In4BiSb3 [I4mm], at 2 GPa by sX-LDA => density of states within about 0.2 eV of the Fermi level 0.224 states/eV per atom
Al8As7N [F-43m] by DFT-PBEsol => volume 21 Å³/atom
orthorhombic Ba2Cu5Pt5 [No. 47] by DFT-r2SCAN => mean interband ε2 from 800 to 2500 nm 18
TiGe2(010)/zinc-blende BN(111)B interface by r²SCAN+rVV10 => shortest distance across 1.95 Å, interface dipole -0.233 eV
Ti4IrAu [P4/mmm] by DFT-r2SCAN => nearest neighbours (Ti–Ir) 2.68 Å, nearest neighbours (Ti–Ti) 2.79 Å, nearest neighbours (Ti–Au) 2.84 Å
trigonal Ga3In3Lu2N8 [No. 156] by PET-MAD-S 1.6 (machine-learned potential) => volume 14 Å³/atom
monoclinic AsLaO3 [No. 11], p-type carriers by HSE06 with spin–orbit coupling => Seebeck coefficient at 300 K (doping 1e+18 per cm³) 637 μV/K, Seebeck coefficient at 300 K (doping 1e+19 per cm³) 440 μV/K, Seebeck coefficient at 300 K (doping 1e+20 per cm³) 249 μV/K, Seebeck coefficient at 300 K (doping 1e+21 per cm³) 97 μV/K
PdGeSe [Pca21] by DFT-HSE06 => calculated band gap 0.0 eV
K4SSe [P4/mmm] by DFT-PBEsol (remark: doubtful: two programs disagree under PBEsol) => mean lattice thermal conductivity at 300 K 2.239 W/(m K), lattice thermal conductivity across the c axis at 300 K 2.322 W/(m K)
monoclinic BaBi2Sn4 [No. 12] by r²SCAN+rVV10 => states at the Fermi level 0.39 per eV per atom
tetragonal Al4MgRh5 [No. 123] by DFT-r2SCAN => states at the Fermi level per eV per atom of its element (Rh 4d) 0.18, states at the Fermi level per eV per atom of its element (Al 3p) 0.090
Li2AuSn2 [Fddd], Pt substituting for Au, 1 in 6 by HISS => density of states within about 0.4 eV of the Fermi level 0.234 states/eV per atom